DFT results

[PET-OMAD-S (machine-learned potential)] K2HCl (P4/mmm): unit cell volume (4 atoms) = 111.7 Å³
[HSE06] lithium mercury iodide (Li2HgI4) (Pmm2): unit cell volume (Z = 1) = 258.6 Å³